Computed values

Ca₂Zn₄AlSn₃ [No. 21] was studied in SG4, where its unit-cell volume (Z = 2) equals 431.8 Å³.
Within PBE+U, Cu₂Mn₅Si₄O₁₄ [No. 2] is found to have a unit-cell volume of 308.5 Å³ and a number of atoms in the cell of 25.
Within r2SCAN, olivine-type Mg₂SiS₄ is found to have a unit-cell volume (Z = 4) of 560.6 Å³ and a volume per atom of 20.02 Å³.
Within PET-OMat-S (machine-learned potential), Zr₂Sn [No. 129] is found to have a unit-cell volume (Z = 2) of 138.4 Å³.
Within HSE06, CsSbTe₂ [No. 160] is found to have a unit-cell volume (hexagonal axes) of 472.4 Å³ and a number of atoms in the cell of 12.
Co₅Ni₂Si₂Ge₂ [No. 156] was studied in PBEsol, where its unit-cell volume equals 124.6 Å³ and its number of formula units Z equals 1.
K₂Hf₃Pd₉As₃P₄ [No. 174] was studied in r2SCAN+rVV10, where its unit-cell volume equals 353.9 Å³ and its number of formula units Z equals 1.
L12 Pd₃Au [No. 221] was studied in PET-OMat-S (machine-learned potential), where its unit-cell volume (Z = 1) equals 63.70 Å³.
Within N12, MgHg₇S₄Se₄ [No. 156] is found to have a unit-cell volume (16 atoms) of 434.4 Å³.
Within vdW-DF-cx, Li₅NbO₅ [No. 12] is found to have a unit-cell volume (22 atoms) of 218.7 Å³.
Within r2SCAN+U, RbFeO₂ [No. 82] is found to have a unit-cell volume (40 atoms) of 659.2 Å³.
Mn₂VReO₆ [No. 14] was studied in r2SCAN, where its unit-cell volume (Z = 2) equals 207.0 Å³.